When HfW2O8 (P-3m1, no. 164) ((0001) biaxial strain, ε = -0.8%) is calculated with HSE06+D3 (remark: without LO-TO splitting), the highest Γ-point phonon frequency is 1090 cm⁻¹.